| crystal | symmetry | functional | result |
|---|---|---|---|
| HfNH | F-43m, cubic | r²SCAN | cell volume V (Z = 4) 120.5 Å³; volume per atom 10.04 Å³ |
| α-Bi2O3 | - | HSE | cell volume V (Z = 4) 341.0 Å³ |
| In6WO12 | R-3, rhombohedral | HSE | cell volume V (hexagonal axes, Z = 3) 699.4 Å³ |
| SrSbP | P4/nmm, tetragonal | GGA-PBE | cell volume V 176.0 Å³; number of formula units Z 2 |
| SnGeS2 | R-3m, rhombohedral | mBEEF | cell volume V (hexagonal axes) 528.5 Å³; number of formula units Z 6; volume per atom 22.02 Å³ |
| Sr2LiAgIn4Pb2 | Amm2, orthorhombic | GGA-PBEsol | cell volume V 536.2 Å³; number of atoms in the cell 20 |
| Na2TaSbO6 | P21/c | r²SCAN | cell volume V 230.2 Å³; number of atoms in the cell 20 |
| LaRh2Si2 | I4/mmm, tetragonal | r²SCAN | cell volume V (10 atoms) 175.9 Å³ |
| Be2MnN2 | P-3m1, trigonal | r²SCAN | cell volume V 39.70 Å³; number of formula units Z 1 |
| Mg3Zr4 | I4/mmm | r²SCAN | cell volume V 322.2 Å³; number of formula units Z 2 |
| Tc2MnGe | Fm-3m | r²SCAN | cell volume V (16 atoms) 215.7 Å³ |
| K2PdCl4 | P4/mmm | AM05 | cell volume V (Z = 1) 200.7 Å³ |
| Cd4GeTeS5 | Cc, monoclinic | r²SCAN | cell volume V (Z = 4) 1130 Å³; volume per atom 25.69 Å³ |
| Pd6Ga6AlCd2 | R-3, rhombohedral | r²SCAN | cell volume V (hexagonal axes) 769.4 Å³; number of atoms in the cell 45 |
| Tl3VSe4 | I-43m, cubic | GGA-PBEsol | cell volume V 449.6 Å³; number of atoms in the cell 16; volume per atom 28.10 Å³ |
| Re5Ga | Cmmm, orthorhombic | MACE-MPA-0 (machine-learned potential) | cell volume V 180.6 Å³; number of formula units Z 2 |
| In2BP3O12 | P63/m, hexagonal | MS2 | cell volume V (36 atoms) 451.8 Å³ |
| NaLi3Sr2Se4 | Cm | LDA | cell volume V (20 atoms) 463.9 Å³; volume per atom 23.20 Å³ |
| In2GaAlSb4 | Cm, monoclinic | GGA-PBE | cell volume V 530.3 Å³; number of atoms in the cell 16; volume per atom 33.14 Å³ |
| SnAg2InBi | P3m1, trigonal | PET-MAD-S 1.6 (machine-learned potential) | cell volume V (10 atoms) 253.6 Å³ |
| RhCo | P-6m2 | MACE-MPA-0 (machine-learned potential) | cell volume V 25.79 Å³; number of formula units Z 1 |
| GeS2 | P3121, trigonal | GGA-PBEsol | cell volume V 203.1 Å³; number of atoms in the cell 9 |
| PbSe | Cmcm, orthorhombic | vdW-DF-cx | cell volume V 229.2 Å³; number of atoms in the cell 8 |
| NbOCl2 | C2/m | SCAN+rVV10 | cell volume V 319.3 Å³; number of atoms in the cell 16 |
| Ca(ClO4)2·4H2O | Fddd, orthorhombic | r²SCAN+D3 | cell volume V (Z = 8) 1989 Å³ |
| KNa5Bi2 | R3m | r²SCAN+rVV10 | cell volume V (hexagonal axes) 1399 Å³; number of formula units Z 6 |
| CdAlF5 | Immm, orthorhombic | r²SCAN | cell volume V (14 atoms) 183.5 Å³; volume per atom 13.11 Å³ |
| Mg2Ga2S2Se3 | P-3m1, trigonal | rev-vdW-DF2 | cell volume V (Z = 1) 200.9 Å³ |
| Cu2ZnSnS4 | I-4 | GGA-PBEsol | cell volume V (Z = 2) 311.0 Å³ |
| hcp In | - | vdW-DF-cx | cell volume V 53.63 Å³; number of atoms in the cell 2; volume per atom 26.81 Å³ |
| SnPb3F4Br4 | Cm, monoclinic | rVV10 | cell volume V 644.9 Å³; number of atoms in the cell 24 |
| SnSi4Ge11 | Pm, monoclinic | MACE-MPA-0 (machine-learned potential) | cell volume V 373.1 Å³; number of formula units Z 1 |